Calculations on tetragonal AuNb (space group P4/mmm) with DFT-LDA yield a unit cell volume (Z = 1) of 33.22 Å³.
With vdW-DF-cx, we obtain for tetragonal SnO a unit cell volume (4 atoms) of 71.77 Å³.
Calculations on rhombohedral AlGaAsSb (space group R3m) with SevenNet-l3i5+D3(BJ) (machine-learned potential) yield a unit cell volume (hexagonal axes) of 305.2 Å³, a number of formula units Z of 3 and a volume per atom of 25.43 Å³.
Calculations on trigonal NiBr2Cl2 (space group P-3m1) with r2SCAN+rVV10 yield a unit cell volume of 120.2 Å³ and a number of formula units Z of 1.
With r2SCAN meta-GGA, we obtain for tetragonal Al2PAs (space group P-4m2) a unit cell volume of 173.1 Å³, a number of formula units Z of 2 and a volume per atom of 21.64 Å³.
With MACE-MPA-0 (machine-learned potential), we obtain for TiW (space group Cmmm) a unit cell volume (Z = 2) of 64.29 Å³.
Calculations on rocksalt NdP with r2SCAN+rVV10 yield a unit cell volume of 204.4 Å³ and a number of atoms in the cell of 8.
With rSCAN, we obtain for ScGa2AlN4 (space group Pm) a unit cell volume (8 atoms) of 94.82 Å³.
Calculations on tetragonal SnMg2SiN4 (space group I-42m) with r2SCAN+rVV10 yield a unit cell volume of 192.0 Å³ and a number of atoms in the cell of 16.
With r2SCAN meta-GGA, we obtain for YLu3Zn4P4O4 (space group Pm) a unit cell volume (16 atoms) of 255.3 Å³ and a volume per atom of 15.96 Å³.
Calculations on tetragonal SnRuSr2O6 (space group P4/mmm) with DFT (PBE) yield a unit cell volume (10 atoms) of 133.8 Å³.
With RPBE, we obtain for cubic CdEr2S4 (space group Fd-3m) a unit cell volume (56 atoms) of 1460 Å³.
With r2SCAN meta-GGA, we obtain for triclinic Sn8TiZn7Cu16Se24S8 (space group P1) a unit cell volume (Z = 1) of 1431 Å³.
With r2SCAN meta-GGA, we obtain for CaLa2RhO6 (space group R-3) a unit cell volume (hexagonal axes, Z = 3) of 408.5 Å³.
With SevenNet-0+D3(BJ) (machine-learned potential), we obtain for rhombohedral ScInO3 (space group R3m) a unit cell volume (hexagonal axes, 15 atoms) of 195.1 Å³.
Calculations on monoclinic FePS (space group P21/c) with r2SCAN meta-GGA yield a unit cell volume of 156.1 Å³ and a number of formula units Z of 4.